Calculated properties

Within DFT-r2SCAN, YTiRuO6 [Pmn21] is found to have a unit cell volume of 409.3 Å³, a number of atoms in the cell of 36 and a volume per atom of 11.37 Å³. ordered PbGe0.5Si4.5 [No. 156] was studied in OFR2, where its unit cell volume equals 273.0 Å³ and its number of atoms in the cell equals 12. Within DFT-HSE06, Sn5Pb2Si3 [R3m] is found to have a unit cell volume (hexagonal axes) of 926.6 Å³ and a number of formula units Z of 3. Within DFT-r2SCAN, Cs2AuGaH6 [No. 8] is found to have a unit cell volume (20 atoms) of 408.7 Å³. cubic perovskite YAlO3 was studied in SevenNet-l3i5 (machine-learned potential), where its unit cell volume (5 atoms) equals 51.44 Å³ and its volume per atom equals 10.29 Å³. Within PET-OMAD-S (machine-learned potential), Y2VIr2Rh [No. 12] is found to have a unit cell volume of 207.3 Å³ and a number of atoms in the cell of 12. Within DFT-r2SCAN, Cs2BeO2 [No. 14] is found to have a unit cell volume of 445.2 Å³, a number of atoms in the cell of 20 and a volume per atom of 22.26 Å³. Within PBE+D3(BJ), ZrTiTe4 [P2/m] is found to have a unit cell volume of 160.8 Å³, a number of formula units Z of 1 and a volume per atom of 26.81 Å³. VRhGe [F-43m] was studied in DFT-PBEsol, where its unit cell volume (Z = 4) equals 187.8 Å³. Within DFT-PBE, LuIn3 [No. 221] is found to have a unit cell volume (Z = 1) of 98.10 Å³ and a volume per atom of 24.53 Å³. Within DFT (LDA), Au2In [Fd-3m] is found to have a unit cell volume of 466.8 Å³, a number of formula units Z of 8 and a volume per atom of 19.45 Å³. Li2MgIrGe [No. 160] was studied in DFT-PBE, where its unit cell volume (hexagonal axes) equals 223.4 Å³ and its number of atoms in the cell equals 15.